Simulation summary

| formula | space group | theory | remark | M_tot [μB per formula unit] |
|---|---|---|---|---|
| Zn2Ga2O5 | C2/m | r²SCAN | - | 0.00 |
| φ-AgIn2 | I4/mcm | r²SCAN | - | 0.00 |
| KTiF5 | P63/mmc | GGA-PBE | - | 0.00 |
| SrY5P2S4 | P-3m1 | GGA-PBEsol | - | 0.00 |
| Ca2TaO4 | Pbca | r2SCAN+rVV10 | the magnetic order is undecided | 0.78 |
| Ag2GaCrSe4 | C2 | r2SCAN+rVV10 | - | 3.00 |
| Mn2FeSn | P4/mmm | r²SCAN | other calculations of this phase find no net moment | 9.98 |
| LaPbSbO6 | P312 | r²SCAN | - | 0.00 |